Simulation summary

NaVF₄ (P2₁/c)
functional: r2SCAN+U
electron effective mass along the b axis: 5.2 m0

Cs₃CeBi₂S₆ (C2/m)
functional: r2SCAN+rVV10
effective mass m_n* for electrons 6° away from the a axis: 0.57 m0
electron effective mass along the b axis: 0.70 m0
m_e* at 6° from the ab-plane normal: 4.8 m0